Simulation summary

Within r2SCAN meta-GGA, the Cr-Ir-Pt compound CrIrPt2 [P4mm] is found to have a density of states at the Fermi level with spin-orbit coupling of 0.79 per eV per atom and a cohesive energy per atom with spin-orbit coupling (SOC) of 5.27 eV per atom.
the interface of PbHf0.5Ti0.5O3 with LaAl0.5Sc0.5O3, strained to PbHf0.5Ti0.5O3 (001) was studied in a dielectric-dependent hybrid + SOC, where its valence band discontinuity ΔE_v (positive if higher in PbHf0.5Ti0.5O3) equals 1.003 eV, its theoretical band gap of PbHf0.5Ti0.5O3 equals 3.279 eV and its theoretical band gap of LaAl0.5Sc0.5O3 equals 6.211 eV.
Within r2SCAN meta-GGA, Ca2Pd2Al [C2/c] is found to have a density of 4.92 g/cm3, a signed distance to the hull of all other phases (positive above) of -43 meV per atom, a crystal binding energy relative to isolated atoms of 3.99 eV per atom and an electronic density of states at the Fermi level N(E_F) of 0.29 per eV per atom.
C7H10N2O [Pca21] was studied in r²SCAN+rVV10, where its main component V_zz of the EFG tensor at O equals 15.6 ×10²¹ V/m², its EFG asymmetry parameter η at the O site equals 0.98, its magnitude of e²qQ/h at the O site equals 9.63 MHz and its position of the highest-frequency peak in the oxygen NQR spectrum equals 2.56 MHz.